Mg4Au5Ga intermetallic (space group P4/mmm, no. 123) | r2SCAN | unscreened Drude plasma frequency ħω_p: 7.57 eV | unscreened plasma energy (minimum over polarisation directions): 7.14 eV | −ε1/ε2 at 633 nm: 1.7 | absorptance averaged over the solar spectrum in the opaque limit: 16 % | T_lum (film thickness 10 nm): 20 % | spectral width of the indefinite-permittivity range: 0.00 eV
calcium copper germanide Ca3Cu4Ge4 (space group Immm, no. 71) | r2SCAN | unscreened Drude plasma frequency ħω_p: 3.85 eV | unscreened plasma energy (minimum over polarisation directions): 3.46 eV | lowest plasmon energy ħω_pl: 14.82 eV | absorptance averaged over the solar spectrum in the opaque limit: 49 % | T_lum (film thickness 10 nm): 42 % | spectral width of the indefinite-permittivity range: 0.00 eV
FeCuZn4 (space group Cmmm) | r2SCAN | unscreened Drude plasma frequency ħω_p: 6.96 eV | unscreened plasma energy (minimum over polarisation directions): 6.72 eV | lowest plasmon energy ħω_pl: 13.31 eV | −ε1/ε2 at 633 nm: 0.03 | absorptance averaged over the solar spectrum in the opaque limit: 35 % | T_lum (film thickness 10 nm): 19 %
La2PSe (space group Pmmn, no. 59) | r²SCAN+rVV10 | unscreened Drude plasma frequency ħω_p: 3.92 eV | unscreened plasma energy (minimum over polarisation directions): 3.17 eV | lowest plasmon energy ħω_pl: 1.50 eV | onset of interband transitions: 2.04 eV | transparency window width above the plasmon energy: 0.54 eV | absorptance averaged over the solar spectrum in the opaque limit: 58 %